Simulation summary

PbSnTe2 (space group No. 227) / r2SCAN+rVV10 / volume: 33.0 Å³ per atom
InBiO4 (space group No. 13) / HSE / volume: 12.9 Å³ per atom